Simulation summary

RbIO₃ (100) surface (Pmn2₁), film 12.6 angstroms in thickness by HSE => surface electron affinity χ 2.07 eV
BaUO₄ (001) surface (Pbcm), BaO-terminated, with O beneath, from the bulk band edges by HSE => surface electron affinity χ 1.12 eV
Zr₂Ru₃Sb₂ (10-11) surface (R3m), Sb-terminated, with Ru, Zr, Ru, Sb and Ru beneath, from the bulk band edges by HSE => surface electron affinity χ 3.13 eV
CaH2P2O7 (C2/c), (010) surface, ending in 2 H over 2 O and 2 O, from the bulk band edges by HSE => surface electron affinity χ 1.60 eV
LaCuTeSe (112) surface (P2₁/c), terminated by Te (out of La₂CuTeSe), with La₂CuSe (out of La₂CuTeSe) and Se beneath, from the bulk band edges by r2SCAN+rVV10 => surface electron affinity χ 4.16 eV
Ca₂PbI₆ (P-31m), 2D slab, 2-layer slab by r²SCAN => surface electron affinity χ 2.86 eV
Ca2RuH6 (Fm-3m), (111) surface, 12.3 Å film by GGA-PBEsol => surface electron affinity χ 1.60 eV
AlGeP (P3m1), (11-20) surface, 9.8 Å film by SCAN => surface electron affinity χ 4.71 eV
β-FeSi₂ (100) surface, Fe-terminated, with 4 Si beneath, from the bulk band edges by r²SCAN => surface electron affinity χ 3.49 eV
Hg₂SnS₂Br₂ (100) surface (P2₁/c), Br-terminated, with SnS beneath, from the bulk band edges by HSE => surface electron affinity χ 3.47 eV
C₁₇H₉Cl₂NO₃Pb (100) surface (P-1), Cl-terminated, with H beneath, from the bulk band edges by r2SCAN+rVV10 => surface electron affinity χ 4.27 eV
InSe₂ (001) surface (C2/m), Se-terminated, with In beneath, from the bulk band edges by HSE => surface electron affinity χ 5.19 eV